Calculated properties

When Sr6Rh2Ag(10-10) surface (P-31m) (film thickness 12.7 Å) is calculated with DFT (PBEsol), the computed band gap is 0.00 eV.
We ran DFT (PBEsol) on CaAuPtGe2 (I-4m2) and found that its volume is 19.4 Å³ per atom.
When Li3BO3 (P2_1/c) is calculated with DFT-LDA, the static dielectric constant is 6.6. Measurements on it find a static permittivity of 5 (ceramic, microwave frequency, sintered at 600 C).
When Cs3SbF6 (R3) is calculated with r2SCAN meta-GGA, the electron density of states mass is 6.0 m_e, the effective density of conduction states at 300 K is 3.7e+20 per cm³, the distance to the next conduction band is 0.39 eV, the hole mass is 14 m_e, the hole density of states mass is 11 m_e and the effective density of valence states at 300 K is 9e+20 per cm³.
We ran r2SCAN+D3(BJ) on a two-dimensional (2D) nanosheet of SnGeSSe3 (Cm) (2 monolayers) and found that its cleavage energy is 0.34 J/m².
When Ni on Mg's site in BaMg(CO3)2 (R-3) is calculated with r2SCAN with HSE06 band edges, the transition level above valence band (-1/-2) is 5.08 eV and the transition level below conduction band (-1/-2) is 1.17 eV.
When Hf2ZrTiO8 (Cmm2) (under biaxial strain of -2.4% in the (001) plane) is calculated with r2SCAN meta-GGA, the lowest optical phonon at the zone centre (negative if imaginary) is 64.22 cm⁻¹, the mean electronic relative permittivity is 5.066 and the long-wavelength refractive index (mean over directions) is 2.251.
When the Sn_Nb defect in Ba2AlNbO6 (Fm-3m) (substituted fraction x = 1/4) is calculated with HSE06 hybrid DFT (remark: doubtful: the moment doesn't fit the electron count, so bands are partly filled on this k-mesh), the computed widest gap near the Fermi level is 4.175 eV, the computed gap between filled and empty levels is 0.000 eV, the net spin moment of the cell is 0.500 μB and the largest spin moment on one atom is 0.065 μB.
When demicheleite-(I) (BiSI) is calculated with r2SCAN shifted to the HSE06 gap+SOC, the computed onset above band gap is 0.03 eV, the onset of direct absorption at 10 per μm is 1.95 eV, the direct absorption at 589 nm is 15 per μm and the efficiency of an ideal solar cell 0.5 μm thick by direct absorption is 27.5 %.
We ran PET-OMat-S+D3(BJ) (machine-learned potential) on a vanadium dopant on a germanium site in stannite-type Cu2ZnGeTe4 (substituted fraction x = 1/5) and found that its substitution energy is 0.41 eV.
We ran DFT (PBEsol) on Pt3ZnSb2 (Cmcm) and found that its volume is 19.1 Å³ per atom.
We ran r2SCAN+rVV10 on NaCd2ScCl8 (P2/m) and found that its field gradient Vzz (Na) is -0.38 ×10²¹ V/m², its field gradient's asymmetry (Na) is 0.97, its quadrupole coupling size (Na) is 0.956 MHz, its highest NQR line (Na) is 0.548 MHz, its field gradient Vzz (Cd) is 2.76 ×10²¹ V/m² and its field gradient's asymmetry (Cd) is 0.79.
We ran r2SCAN meta-GGA on Ta2Si(100) surface (Pnma) (Ta-terminated, with 2 Si beneath) and found that its work function is 3.66 eV.
When PdSb2O4 (P4/ncc) is calculated with r2SCAN meta-GGA, the states at the Fermi level is 0.11 per eV per atom.
When TlGeTe3 (P-31m) is calculated with r2SCAN meta-GGA, the density of states within about 0.2 eV of the Fermi level is 0.365 states/eV per atom.
When TlPaCl5 (C2/c) is calculated with r2SCAN+rVV10, the volume is 30.4 Å³ per atom.
We ran r2SCAN meta-GGA on K2Cr2SnS6 (C2/m) and found that its largest spin moment within a sphere is 2.77 μB.
When Ag3Zn4 (I4/mmm) is calculated with r2SCAN meta-GGA, the reflectance (450 nm) is 69 %, the reflectance (550 nm) is 71 %, the reflectance (633 nm) is 70 % and the reflectance (650 nm) is 69 %.
When MnPSe3 (R-3) is calculated with r2SCAN+rVV10 and PBEsol+U, the static dielectric constant is 11.4.
When Ba6As2SeS (P21/c) is calculated with r2SCAN+rVV10, the electrons outside the atoms per formula unit is 0.26.
When PdSnS3 (C2/m) is calculated with r2SCAN+rVV10, the electron density of states mass is 0.82 m_e, the effective density of conduction states at 300 K is 1.9e+19 per cm³, the distance to the next conduction band is 0.23 eV, the hole mass is 1.2 m_e, the hole density of states mass is 1.4 m_e and the effective density of valence states at 300 K is 4.4e+19 per cm³.
We ran r2SCAN meta-GGA on YCu2Au4Al (R-3m) and found that its field gradient Vzz (Y) is -0.41 ×10²¹ V/m², its field gradient's asymmetry (Y) is 0.00, its field gradient Vzz (Cu) is 2.10 ×10²¹ V/m², its field gradient's asymmetry (Cu) is 0.00, its quadrupole coupling size (Cu) is 11.2 MHz and its highest NQR line (Cu) is 5.60 MHz.
We ran r2SCAN meta-GGA on Pb3Zn3PoO6(PO4)2 (P321) and found that its hole mass (in the ab plane) is 7.0 m_e and its hole mass (along c) is 4.3 m_e.
We ran r2SCAN meta-GGA on CeCdAsN (P4/nmm) and found that its distance to the next valence band is 0.00 eV.
We ran RPA, on RPBE's structures on LaIr2Zn2(112) surface (I4/mmm) (sites: 1) and found that its adsorption energy of H in the RPA is -0.45 eV.
We ran r2SCAN meta-GGA on Ca3Rh4P4 (Immm) and found that its interband ε2 (0.5 eV) is 76, its interband ε2 (0.75 eV) is 44, its interband ε2 (1 eV) is 23, its interband ε2 (1.25 eV) is 23, its interband ε2 (1.5 eV) is 18 and its interband ε2 (2 eV) is 15.
We ran r2SCAN+rVV10 on R-3m Bi2Se3(0001) on I-42d AgInSe2(110) and found that its work of separation is 0.207 J/m², its shortest distance across is 3.28 Å and its interface dipole is -0.0673 eV.
We ran r2SCAN+rVV10 on TlHgRuCl6 (C2) and found that its effective density of valence states at 300 K is 2.9e+19 per cm³, its distance to the next valence band of its spin is 0.03 eV and its distance to the valence top of the other spin is 0.34 eV.
We ran r2SCAN shifted to the HSE06 gap on RbMoO2F3 (Imma) and found that its onset of direct absorption at 1 per μm is 5.50 eV, its computed onset above band gap is 0.35 eV, its onset of direct absorption at 10 per μm is 5.56 eV, its direct absorption at 589 nm is 0.00 per μm and its efficiency of an ideal solar cell 0.5 μm thick by direct absorption is 0.0 %.
We ran r2SCAN+U and HSE06 on LaCoIrO6 (P312) and found that its strongest infrared line is 492 cm-1, its strongest infrared line's intensity is 2748 km/mol, its total infrared intensity is 8685 km/mol and its highest polar longitudinal frequency is 708 cm-1.
When La3MgCo8 (R3m) is calculated with r2SCAN meta-GGA, the magnetic moment is 0.24 μB per atom.
When ScMoO2 (C2/c) is calculated with r2SCAN+U, the electron effective mass is 0.19 electron masses.